crystal, space group, method, result
LaTaON2 (lanthanum tantalum oxynitride), P21/c, r2SCAN, effective mass of electrons at an angle of 5° to the normal of the ab plane 0.48 mₑ; me* (5° from [100]) 0.88 mₑ; effective mass of electrons along the crystallographic b axis 1.4 mₑ
Cs4CeF7, C2/m, r2SCAN+U, effective mass of electrons along the crystallographic b axis 3.9 mₑ; effective mass of electrons at an angle of 2° to the normal of the ab plane 45 mₑ; me* (2° from [100]) 50 mₑ
Am2(CO3)2(C2O4)·2H2O, Amm2, r2SCAN, me*[100] 3.4 mₑ
C12H14Cl2N2Zn, C2/c, r2SCAN+rVV10, effective mass of electrons along the crystallographic b axis 2.3 mₑ; me* (9° from [100]) 3.6 mₑ; effective mass of electrons at an angle of 9° to the normal of the ab plane 9.9 mₑ